{"formula": "LiIrS2", "sg": "P-3m1", "xc": "r²SCAN", "volume of the conventional unit cell (4 atoms) [Å³]": 63.52}
{"formula": "Rh2Ir3Pt2", "sg": "Cmmm", "xc": "r²SCAN", "conventional cell volume (Z = 2) [Å³]": 205.5}
{"formula": "Zr2VAlN2", "sg": "Imm2", "xc": "r²SCAN", "volume of the conventional unit cell (12 atoms) [Å³]": 166.8, "volume per atom [Å³]": 13.90}
{"formula": "WP2", "sg": "Cmc21", "xc": "GGA-PBE", "cell volume (12 atoms) [Å³]": 178.8, "volume per atom [Å³]": 14.90}
{"formula": "fcc Au", "xc": "r2SCAN+rVV10", "unit cell volume (4 atoms) [Å³]": 69.38, "volume per atom [Å³]": 17.35}
{"formula": "MgY2Ge2", "sg": "P4/mbm", "xc": "LDA", "conventional cell volume (Z = 2) [Å³]": 211.7, "volume per atom [Å³]": 21.17}
{"formula": "Ru2VSb", "sg": "Fm-3m", "xc": "r²SCAN", "cell volume V (Z = 4) [Å³]": 241.3}
{"formula": "Sr3CoFe2O6", "sg": "P4/mmm", "xc": "LDA", "volume of the conventional unit cell (12 atoms) [Å³]": 145.6}
{"formula": "SrCu2SiS4", "sg": "I-42m", "xc": "LDA", "conventional cell volume (Z = 2) [Å³]": 299.7}
{"formula": "MgSnO2", "sg": "P2_1/m", "xc": "r2SCAN+D3(BJ)", "unit cell volume [Å³]": 124.4, "number of atoms in the cell": 8}
{"formula": "PtFeCo3Ni3", "sg": "P4mm", "xc": "GGA-PBE", "volume of the conventional unit cell [Å³]": 93.29, "number of atoms in the cell": 8, "volume per atom [Å³]": 11.66}
{"formula": "W2Cu3Zn", "sg": "P4/mmm", "xc": "GGA-PBEsol", "volume of the conventional unit cell [Å³]": 78.65, "number of atoms in the cell": 6}